crystal & symmetry & case & method & remark & result & measured \\
\hline
Nb3Co2Al3 & P-62m, No. 189 & on the lattice of Nb3Co2In3 & PBEsol+SOC & - & DOS near E_F (about ±0.2 eV) 0.634 states/eV per atom; maximum site-projected spin moment 0.810 μB; largest magnitude of the atomic orbital moment μ_L 0.044 μB & - \\
τ-MnAl & P4/mmm & +1% uniaxial strain along [100], other dimensions held & HISS & - & DOS near E_F (about ±0.2 eV) 0.309 states/eV per atom; spin polarization around the Fermi energy -5.82 %; maximum site-projected spin moment 4.354 μB & unstrained MnAl (τ, P4/mmm): ordered moment = 1.94 μB (for Mn) \\
tetragonal TiRh & - & -1% biaxial strain in the (001) plane & r2SCAN-L & - & DOS near E_F (about ±0.2 eV) 1.231 states/eV per atom; Fermi-surface average of v_F 3.553 10⁵ m/s; energy relative to the unstrained structure 1.622 meV per atom; average in-plane stress (tensile positive) -2.279 GPa & - \\
CuGaAl & P4/nmm, No. 129 & - & DFT (LDA) & - & DOS near E_F (about ±0.2 eV) 0.290 states/eV per atom & - \\
PtNb2Te6 & C2/m & sheet, 1 layer & BEEF-vdW & - & DOS near E_F (about ±0.2 eV) 0.254 states/eV per atom & - \\
Ba2Cu2CoO2Se2 & I4/mmm, No. 139 & - & DFT (r2SCAN) & doubtful: the run may have ended in a false, metastable or unconverged electronic or spin state & DOS near E_F (about ±0.2 eV) 0.256 states/eV per atom; spin polarization around the Fermi energy -70.45 %; maximum site-projected spin moment 2.387 μB & - \\
ZrTiSi & P4/nmm, No. 129 & - & DFT-PBEsol & - & DOS near E_F (about ±0.2 eV) 0.709 states/eV per atom & - \\
Ti4Si3O & Cmmm, No. 65 & - & MGGAC & - & DOS near E_F (about ±0.2 eV) 0.592 states/eV per atom & - \\
Cu2HgPbS4 & I-42m, No. 121 & - & optB86b-vdW & - & DOS near E_F (about ±0.2 eV) 0.336 states/eV per atom & - \\
Mg3In & P6_3/mmc, No. 194 & - & HISS & - & DOS near E_F (about ±0.2 eV) 0.382 states/eV per atom & - \\
HfTa2N & P4/nmm & - & DFT (r2SCAN) & - & DOS near E_F (about ±0.2 eV) 0.604 states/eV per atom & - \\
Sc2AuIn & P4/mmm, No. 123 & at 2 GPa & DFT-PBEsol & - & DOS near E_F (about ±0.2 eV) 0.786 states/eV per atom & - \\
V3Zn & Pm-3m, No. 221 & - & AM05 & - & DOS near E_F (about ±0.2 eV) 1.554 states/eV per atom; Fermi-surface average of v_F 2.435 10⁵ m/s; spin polarization around the Fermi energy -2.22 %; maximum site-projected spin moment 0.106 μB & - \\
V2CoC & R3m & on the lattice of V2IrC & DFT-PBEsol & - & DOS near E_F (about ±0.2 eV) 0.899 states/eV per atom; Fermi-surface average of v_F 2.082 10⁵ m/s; spin polarization around the Fermi energy -5.03 %; maximum site-projected spin moment 0.861 μB & - \\
HgCu4 & I4/m, No. 87 & - & AM05 & - & DOS near E_F (about ±0.2 eV) 0.284 states/eV per atom & - \\
Mn6N & P-31m & +1.6% biaxial strain in the (0001) plane, other dimensions held & r2SCAN+rVV10 & - & DOS near E_F (about ±0.2 eV) 1.051 states/eV per atom; energy relative to the unstrained structure 11.11 meV per atom; average in-plane stress (tensile positive) 10.74 GPa & - \\
HfTi3Ga2N2 & P3m1, No. 156 & - & DFT (LDA) & - & DOS near E_F (about ±0.2 eV) 0.397 states/eV per atom & - \\
Sc2RuAl & Fm-3m & - & WC & - & DOS near E_F (about ±0.2 eV) 0.551 states/eV per atom; Fermi-surface average of v_F 4.691 10⁵ m/s & - \\
Pt4Ag3Sn & I4/mmm & +2.4% biaxial strain in the (110) plane & DFT-PBEsol & doubtful: the k-mesh, or the interpolation on it, may be too coarse & DOS near E_F (about ±0.2 eV) 0.374 states/eV per atom & - \\
SrRhF6 & R-3m, No. 166 & - & BEEF-vdW & - & DOS near E_F (about ±0.2 eV) 0.783 states/eV per atom; spin polarization around the Fermi energy -98.42 %; maximum site-projected spin moment 0.659 μB & - \\
SnSiP2 & I-42d & - & DFT (r2SCAN) & - & DOS near E_F (about ±0.2 eV) 0.116 states/eV per atom & - \\
Ba2MgIn3 & Cm, No. 8 & +0.75% biaxial strain in the (001) plane & DFT-PBEsol & - & DOS near E_F (about ±0.2 eV) 0.578 states/eV per atom; energy relative to the unstrained structure 0.836 meV per atom; average in-plane stress (tensile positive) 0.518 GPa & - \\
Ni2B & I4/mcm & - & mBEEF & - & DOS near E_F (about ±0.2 eV) 0.567 states/eV per atom & - \\
NiAg4Cu2 & I4/mmm & - & DFT-PBEsol & - & DOS near E_F (about ±0.2 eV) 0.379 states/eV per atom; G_VRH 40.31 GPa; E_Hill 109.2 GPa; c11 181.6 GPa; c12 87.31 GPa; c13 113.8 GPa & - \\